Simulation summary

BaIrPtS2O4 (space group C2) | OFR2 | DOS within ~0.4 eV of EF: 0.535 states/eV per atom | spin polarization around the Fermi energy: -8.66 % | maximum local spin moment: 0.974 μ_B
PtTe–PtSe2 monolayer interface | r2SCAN+rVV10 | work of separation without relaxation: 0.346 J m⁻² | out-of-plane spacing between the 2D layer and the electrode: 3.28 angstrom | work function Φ of the contact: 4.78 eV | VL shift on addition of the two-dimensional layer: 0.226 eV